{"compound": "ZrPd12In3", "space_group": "P4/mmm", "method": "DFT-r2SCAN", "incompressibility [GPa]": 165}
{"compound": "Ba2CrTiO6", "space_group": "I4/mmm", "method": "r²SCAN+U", "cell volume per atom [Å³/atom]": 12.4}
{"compound": "SrRhZnIn(11-20)", "space_group": "R3m", "system": "6.6-Å-thick slab", "method": "HSEsol", "remark": "doubtful: it includes the strain energy of another functional's geometry", "E_surf [J m-2]": 0.93}
{"compound": "LaNiIrGe2", "space_group": "I-4m2", "method": "DFT-HSE06", "calculated energy gap [eV]": 0.00}
{"compound": "orthorhombic Bi2SiO5(110) deposited on orthorhombic PtO2(010)", "method": "r²SCAN+rVV10", "W_sep [J m-2]": 1.03, "d_min (film–substrate) [Å]": 2.00, "interface dipole potential [eV]": -2.40}
{"compound": "a-AlN", "system": "vacancy on the Al site", "method": "DFT-HSE06", "remark": "this method failed its lab check in oxides; a learned potential made the glass", "standard deviation of the (-1/-2) trap level above E_V among sites [eV]": 0.80, "standard deviation of the (-2/-3) trap level above E_V among sites [eV]": 0.36, "standard deviation of the (-1/-3) trap level above E_V among sites [eV]": 0.49}
{"compound": "VWGe4(1 1 0)", "space_group": "P4/mmm", "system": "6.9-Å-thick slab", "method": "DFT-r2SCAN", "WF [eV]": 4.22}
{"compound": "Mg8RhIr2", "space_group": "Immm", "method": "DFT-r2SCAN", "L*": 81, "CIELAB a*": -2, "colour coordinate b*": 7, "CIELAB chroma C*": 7}
{"compound": "Sc2NiSi", "space_group": "Amm2", "method": "DFT-r2SCAN", "modulus of rigidity (G) [GPa]": 50, "tensile modulus [GPa]": 129}
{"compound": "Sr2ZnSnO5", "space_group": "Cmc21", "method": "r²SCAN shifted to the HSE06 gap", "refractive index along the a axis at 589 nm": 1.97, "refractive index along the b axis at 589 nm": 1.96, "RI at 589 nm (along c)": 1.91}
{"compound": "Rb2NiAuO4", "space_group": "Cm", "method": "r²SCAN+U", "modulus of rigidity (G) [GPa]": 15.0, "tensile modulus [GPa]": 39.4, "Poisson's ratio": 0.31, "ρ [g/cm³]": 4.93, "hydrostatic bulk modulus [GPa]": 23.3, "universal anisotropy index A^U": 6.8}
{"compound": "CaCdHf2O6", "space_group": "R-3", "method": "DFT-r2SCAN", "incompressibility [GPa]": 149}
{"compound": "Tl2PtBr2Cl2", "space_group": "Pmm2", "method": "r²SCAN+rVV10 shifted to the HSE06 gap", "calculated absorption onset energy minus bandgap [eV]": 2.15, "photon energy hν at the 10 per micron onset of direct absorption [eV]": 4.76, "direct optical absorption coefficient α at λ = 589 nm [per μm]": 0.00, "ideal solar cell efficiency for a 0.5 μm thick absorber with direct absorption only [%]": 0.9}
{"compound": "Na2CuSi4O10", "space_group": "P-1", "method": "DFT-HSE06", "calculated smallest direct band-gap energy E_g,dir [eV]": 4.66}
{"compound": "Ba2As6O11", "space_group": "P1", "system": "hole transport", "method": "HSE06 + spin-orbit coupling", "Seebeck coefficient α for a doping density of 1e+18/cm³ at 900 K [μV K⁻¹]": 755, "Seebeck coefficient α for a doping density of 1e+19/cm³ at 900 K [μV K⁻¹]": 556, "Seebeck coefficient α for a doping density of 1e+20/cm³ at 900 K [μV K⁻¹]": 358, "Seebeck coefficient α for a doping density of 1e+21/cm³ at 900 K [μV K⁻¹]": 158}
{"compound": "Ca3AlAs3", "space_group": "Pnma", "system": "hole transport", "method": "r²SCAN + spin-orbit coupling", "remark": "The undoped crystal's own electrons and holes change the coefficient by 10 μV/K or more up to 10¹⁸ per cm³ at 900 K, and the second set's often at heavier doping and lower temperature too. Those values hang on the gap, and on giving electrons and holes the same relaxation time. r2SCAN usually makes a gap too narrow. HSE06 gives these bands a gap of 1.26 eV", "Seebeck coefficient α for a doping density of 1e+18/cm³ at 600 K [μV K⁻¹]": 559, "Seebeck coefficient α for a doping density of 1e+19/cm³ at 600 K [μV K⁻¹]": 364, "Seebeck coefficient α for a doping density of 1e+20/cm³ at 600 K [μV K⁻¹]": 189, "Seebeck coefficient α for a doping density of 1e+21/cm³ at 600 K [μV K⁻¹]": 71}
{"compound": "Mg2AuZn3", "space_group": "R-3m", "method": "MACE-MPA-0 (machine-learned potential)", "remark": "without LO-TO splitting", "highest-frequency Γ mode without LO–TO splitting [cm⁻¹]": 262}
{"compound": "Rb3Bi2ScS6", "space_group": "C2/m", "method": "r²SCAN+rVV10", "splitting of the top two valence bands [eV]": 0.36}
{"compound": "zinc-blende InAs", "system": "n-type carriers", "method": "r²SCAN + spin-orbit coupling", "remark": "The undoped crystal's own electrons and holes change the coefficient by 10 μV/K or more up to 10¹⁸ per cm³ at 600 K and up to 10¹⁸ at 900 K, and the second set's often at heavier doping and lower temperature too. Those values hang on the gap, and on giving electrons and holes the same relaxation time. r2SCAN usually makes a gap too narrow. HSE06 gives these bands a gap of 0.32 eV", "maximum power factor divided by relaxation time at 300 K [×10¹⁰ W/(m K² s)]": 0.41, "maximum power factor divided by relaxation time at 600 K [×10¹⁰ W/(m K² s)]": 1.5, "maximum power factor divided by relaxation time at 900 K [×10¹⁰ W/(m K² s)]": 3.1}
{"compound": "CsTi2Cl7(0 0 1)", "space_group": "P21/m", "system": "outermost layer CsCl3, subsurface Ti2Cl", "method": "r²SCAN+U+rVV10", "E_surf [J m-2]": 0.19}
{"compound": "Y4P3Bi", "space_group": "Pm-3m", "system": "under 2 GPa pressure", "method": "DFT-PBEsol", "reflectance at 589 nm [%]": 37.79, "n at 589 nm": 3.109, "optical extinction coefficient at a wavelength of 589 nm": 1.763, "n at 193 nm": 1.667, "optical extinction coefficient at a wavelength of 193 nm": 2.163}
{"compound": "Ru2NiAl3", "space_group": "Cmmm", "method": "PBEsol+DMFT", "largest paramagnetic-state d-shell local moment at long times [μB]": 0.011, "largest instantaneous d-shell magnetic moment [μB]": 1.352, "quasiparticle mass renormalisation": 1.130}
{"compound": "NaFe(SO4)2", "space_group": "C2/m", "method": "r²SCAN+U", "E above hull [meV/atom]": 0.0, "ρ [g/cm³]": 3.04}
{"compound": "Mo2O3", "space_group": "R-3c", "method": "PBEsol+DMFT", "largest paramagnetic-state d-shell local moment at long times [μB]": 0.045, "largest instantaneous d-shell magnetic moment [μB]": 1.627, "quasiparticle mass renormalisation": 1.138}
{"compound": "MgZn2BeO4", "space_group": "I-42m", "method": "DFT-r2SCAN", "incompressibility [GPa]": 158}
{"compound": "RbYNiS3", "space_group": "P21/m", "method": "r²SCAN+rVV10", "electron effective mass along b [m_e]": 0.51, "conduction-band effective mass at 13° from the normal to the (001) plane [m_e]": 6.2, "electron effective mass at 13° from the a axis [m_e]": 26}
{"compound": "CsAuS2", "space_group": "P4/mbm", "method": "r²SCAN+rVV10", "effective mass of electrons [m_e]": 0.65}
{"compound": "Ti2Ga3B", "space_group": "Imm2", "method": "AM05", "remark": "doubtful: it includes the strain energy of another functional's geometry", "heat of formation [eV per atom]": -0.22}
{"compound": "zinc-blende CdSe", "system": "temperature: 300 K", "method": "r²SCAN+rVV10", "cubic anharmonicity of the forces at classical thermal amplitudes as a percentage of the harmonic term": 25, "100 × τ_4ph⁻¹/τ_total⁻¹ for heat-carrying modes": 42, "percentage contribution of tunneling to thermal conductivity": 2}
{"compound": "tetragonal CaCl2", "lab value": "CaCl2 (Pnnm): density = 2.15 g/cm³ (given as specific gravity)", "method": "r²SCAN+rVV10", "ρ [g/cm³]": 2.19}
{"compound": "W5B21", "space_group": "P63/m", "method": "DFT-HSE06", "remark": "perhaps far from converged in the k-mesh", "rigidity modulus μ of the isotropic aggregate [GPa]": 266, "Young's modulus of a randomly oriented polycrystal [GPa]": 618, "orientation-averaged Poisson's ratio": 0.160}
{"compound": "orthorhombic LaTaO4", "method": "PET-MAD-S 1.6 (machine-learned potential)", "lowest optical-branch frequency at the BZ center (negative for an imaginary mode) [cm⁻¹]": 47.28}